Computed values

Task: estimate the r2SCAN result for Sr<sub>2</sub>SnSiO<sub>6</sub> (No. 225).
Answer: m<sub>h</sub>* along the heaviest direction 1.73 m_e, separation ΔE between the top valence band and the next lower band at the hole band edge 0.00 eV, smallest splitting between the lowest and next conduction bands near the conduction band minimum 3.28 eV and smallest energy separation to the next band among states near the valence band maximum 0.00 eV